DFT results

1. ZrO2(001) (P4_2/nmc) deposited on ZnSe(100) (F-43m): r2SCAN+rVV10 with HSE06 band edges ΔEv (ZrO2 relative to ZnSe) -3.86 eV, ΔEc (ZrO2 relative to ZnSe) -0.51 eV
2. SrZnO2(001) (Pnma) deposited on Cu2O(111) (Pn-3m): r2SCAN+rVV10 with HSE06 band edges ΔEv (SrZnO2 relative to Cu2O) -1.68 eV, ΔEc (SrZnO2 relative to Cu2O) 0.219 eV
3. AlAs(100) (F-43m) deposited on CuBr(100) (F-43m), lattice match 2: r2SCAN+rVV10 with HSE06 band edges (remark: not checked against measurements) ΔEv (AlAs relative to CuBr) -0.29 eV, ΔEc (AlAs relative to CuBr) -0.50 eV
4. NiO(100) (Fm-3m) deposited on InP(100) (F-43m): r2SCAN+rVV10 with HSE06 band edges ΔEv (NiO relative to InP) -1.14 eV, ΔEc (NiO relative to InP) 2.11 eV
5. I-42d ZnGeAs2(101) on P42/mnm TiO2(110): r2SCAN+rVV10 with HSE06 band edges ΔEv (ZnGeAs2 relative to TiO2) 2.81 eV, ΔEc (ZnGeAs2 relative to TiO2) 0.455 eV
6. MgBr2(0001) (P-3m1) deposited on GeTe(11-20) (R3m): r2SCAN+rVV10 with HSE06 band edges ΔEv (MgBr2 relative to GeTe) -3.29 eV, ΔEc (MgBr2 relative to GeTe) 1.47 eV
7. P-4m2 InGaSb2(100) [zincblende (110)] on P-4m2 CdZnTe2(100) [zincblende (110)]: r2SCAN+rVV10 with dielectric-dependent hybrid r2SCAN band edges (remark: not checked against measurements) ΔEv (InGaSb2 relative to CdZnTe2) 0.93 eV, ΔEc (InGaSb2 relative to CdZnTe2) -0.82 eV
8. SrTa2O6(100) (Pnma) deposited on CaSnO3(001) (Pnma): r2SCAN+rVV10 with HSE06 band edges ΔEv (SrTa2O6 relative to CaSnO3) -0.191 eV, ΔEc (SrTa2O6 relative to CaSnO3) 0.404 eV
9. AlGaAs2(112) (P-4m2) [zincblende (110)] deposited on BaSe(100) (Fm-3m): r2SCAN+rVV10 with HSE06 band edges ΔEv (AlGaAs2 relative to BaSe) 0.963 eV, ΔEc (AlGaAs2 relative to BaSe) 0.0456 eV
10. SrF2(110) (Fm-3m) deposited on Mg3NF3(100) (Pm-3m): r2SCAN+rVV10 with HSE06 band edges ΔEv (SrF2 relative to Mg3NF3) -4.19 eV, ΔEc (SrF2 relative to Mg3NF3) -0.597 eV
11. F-43m CuBr(110) on P-4m2 InGaP2(112) [zincblende (110)], fit 2: HSE06 (remark: not checked against measurements) ΔEv (CuBr relative to InGaP2) -0.05 eV, ΔEc (CuBr relative to InGaP2) 0.33 eV
12. NaBr(100) (Fm-3m) deposited on BaSe(100) (Fm-3m): r2SCAN+rVV10 with HSE06 band edges ΔEv (NaBr relative to BaSe) -2.22 eV, ΔEc (NaBr relative to BaSe) 0.454 eV
13. Rb2PtC2(10-10) (P-3m1) deposited on SrTiO3(110) (Pm-3m): r2SCAN+rVV10 with HSE06 band edges ΔEv (Rb2PtC2 relative to SrTiO3) 3.14 eV, ΔEc (Rb2PtC2 relative to SrTiO3) 1.29 eV
14. Ag2GeS3(010) (Cmc2_1) deposited on MgF2(110) (P4_2/mnm): r2SCAN+rVV10 with HSE06 band edges ΔEv (Ag2GeS3 relative to MgF2) 4.95 eV, ΔEc (Ag2GeS3 relative to MgF2) -3.06 eV
15. InSb(110) (F-43m) deposited on CdZnTe2(100) (P-4m2) [zincblende (110)]: r2SCAN+rVV10 with HSE06 band edges (remark: not checked against measurements) ΔEv (InSb relative to CdZnTe2) 0.76 eV, ΔEc (InSb relative to CdZnTe2) -0.68 eV
16. Mg4Ta2O9(0001) (P-3c1) deposited on Fe2O3(0001) (R-3c): r2SCAN+rVV10 with HSE06 band edges ΔEv (Mg4Ta2O9 relative to Fe2O3) -1.32 eV, ΔEc (Mg4Ta2O9 relative to Fe2O3) 1.12 eV
17. InGaSb2(100) (P-4m2) [zincblende (110)] deposited on AgInTe2(110) (I-42d): r2SCAN+rVV10 (remark: not checked against measurements) ΔEv (InGaSb2 relative to AgInTe2) 0.39 eV, ΔEc (InGaSb2 relative to AgInTe2) -0.14 eV
18. La2SiO5(010) (P2_1/c) deposited on YOF(0001) (R-3m): r2SCAN+rVV10 with HSE06 band edges ΔEv (La2SiO5 relative to YOF) 0.507 eV, ΔEc (La2SiO5 relative to YOF) 0.0890 eV
19. P-3m1 SrMg2N2(0001) on P63/mmc YSF(0001): r2SCAN+rVV10 with HSE06 band edges ΔEv (SrMg2N2 relative to YSF) 1.61 eV, ΔEc (SrMg2N2 relative to YSF) 1.02 eV
20. Ag2BaSnS4(001) (I222) deposited on Cs2TeCl6(110) (Fm-3m): r2SCAN+rVV10 with HSE06 band edges ΔEv (Ag2BaSnS4 relative to Cs2TeCl6) 2.71 eV, ΔEc (Ag2BaSnS4 relative to Cs2TeCl6) 0.84 eV
21. GeS(001) (Pnma) deposited on Cs2GeF6(110) (Fm-3m): r2SCAN+rVV10 with HSE06 band edges ΔEv (GeS relative to Cs2GeF6) 5.27 eV, ΔEc (GeS relative to Cs2GeF6) -1.84 eV
22. ZnTe(110) (F-43m) deposited on GaSb(110) (F-43m): r2SCAN+rVV10 ΔEv (ZnTe relative to GaSb) -0.65 eV [experimental value: the interface of GaSb with ZnTe: valence band offset 0.34 eV (in size, crystalline ZnTe on GaSb(110), photoemission)]
23. F-43m ErAuSn(110) on P-4m2 AlGaAs2(112) [zincblende (110)]: r2SCAN+rVV10 with HSE06 band edges (remark: 4f levels left out) ΔEv (ErAuSn relative to AlGaAs2) 1.07 eV, ΔEc (ErAuSn relative to AlGaAs2) -0.65 eV
24. CsF(100) (Fm-3m) deposited on GeTe(100) (Fm-3m): r2SCAN+rVV10 with HSE06 band edges ΔEv (CsF relative to GeTe) -2.81 eV, ΔEc (CsF relative to GeTe) 4.26 eV
25. La2TiO5(001) (Pnma) deposited on CdTe(110) (F-43m): r2SCAN+rVV10 with HSE06 band edges ΔEv (La2TiO5 relative to CdTe) -2.12 eV, ΔEc (La2TiO5 relative to CdTe) 1.68 eV
26. 4H SiC(11-20) on Cmcm MgTi2O5(110): r2SCAN+rVV10 with HSE06 band edges ΔEv (SiC relative to MgTi2O5) 2.83 eV, ΔEc (SiC relative to MgTi2O5) 1.52 eV
27. Ba2ZnAs2(010) (Ibam) deposited on CdS(11-20) (P6_3mc): r2SCAN+rVV10 with HSE06 band edges ΔEv (Ba2ZnAs2 relative to CdS) 0.667 eV, ΔEc (Ba2ZnAs2 relative to CdS) -0.408 eV
28. MgGeP2(101) (I-42d) deposited on AgAlSe2(101) (I-42d), lattice match 4: r2SCAN+rVV10 with HSE06 band edges (remark: this method missed its lab check) ΔEv (MgGeP2 relative to AgAlSe2) 0.05 eV, ΔEc (MgGeP2 relative to AgAlSe2) -0.18 eV
29. PtS2(0001) (P-3m1) deposited on TiO2(100) (P4_2/mnm): r2SCAN+rVV10 with HSE06 band edges ΔEv (PtS2 relative to TiO2) 2.34 eV, ΔEc (PtS2 relative to TiO2) 0.167 eV
30. ZnO(11-20) (P6_3mc) deposited on BaCO3(101) (Pnma), lattice match 2: r2SCAN+rVV10 with HSE06 band edges ΔEv (ZnO relative to BaCO3) 0.488 eV, ΔEc (ZnO relative to BaCO3) -3.25 eV
31. HgCdTe2(001) (P-4m2) [zincblende (100)] deposited on SrMg2Sb2(10-11) (P-3m1): r2SCAN+rVV10 with HSE06 band edges ΔEv (HgCdTe2 relative to SrMg2Sb2) -0.340 eV, ΔEc (HgCdTe2 relative to SrMg2Sb2) -1.20 eV
32. K2O(111) (Fm-3m) deposited on Rb2S3(110) (Cmc2_1): r2SCAN+rVV10 with HSE06 band edges ΔEv (K2O relative to Rb2S3) 1.03 eV, ΔEc (K2O relative to Rb2S3) 1.85 eV